With PBE+U, we obtain for Ni$_{2}$CaO$_{3}$ in Immm a unit-cell volume (12 atoms) of 129.6 Å³.
Calculations on CuSi4 in Ccce with PET-MAD-S 1.6 (machine-learned potential) (remark: doubtful: it relaxed to a cell whose proportions differ from the given one's by over 8%) yield a unit-cell volume of 290.8 Å³ and a number of formula units Z of 4.
With r2SCAN, we obtain for HfPd8 in I4/mmm a unit-cell volume (Z = 2) of 275.9 Å³.
Calculations on Ir$_{5}$La in P6/mmm with PW91 yield a unit-cell volume of 108.4 Å³ and a number of formula units Z of 1.
Calculations on SnAg$_{2}$MgS$_{4}$ in I$\bar{4}$2m with LDA yield a unit-cell volume of 359.4 Å³ and a number of atoms in the cell of 16.
Calculations on Al$_{2}$Ga$_{2}$N$_{3}$As in P3m1 with SevenNet-0 (machine-learned potential) yield a unit-cell volume (Z = 1) of 107.4 Å³.
With PBEsol, we obtain for WTlLu$_{5}$O$_{12}$ in P1 a unit-cell volume of 243.6 Å³ and a number of atoms in the cell of 19.
Calculations on PdCuNi$_{2}$Co$_{2}$ in P3m1 with PBE yield a unit-cell volume of 143.6 Å³ and a number of atoms in the cell of 12.